DFT results

## cubic Na4Pt6Ga7 in Im-3m
r²SCAN results
magnetic moment: 0.00 μB per atom

## tetragonal Mn3Co4As in I4/mmm
r²SCAN results
magnetic moment: 1.75 μB per atom

## hexagonal RuB3 in P-6m2
r²SCAN results
magnetic moment: 0.00 μB per atom

## rhombohedral Al2Ti5N3 in R-3m
r²SCAN results
magnetic moment: 0.00 μB per atom